HSE06 gives CdBe4Te5 in I-4m2, no. 119 a volume of 25 Å³/atom.

r2SCAN gives PtSi2 in Pnnm, no. 58 an energy of the cheapest swap of two unlike atoms of 2.17 eV.

r2SCAN+U+rVV10 predicts that Cs3Co2Br8 in R-3m, no. 166 has a volume of 36 Å³/atom.

r2SCAN predicts that Sc2TiN3 in P-3m1, no. 164 has a net magnetic moment of 0.0 μB/atom.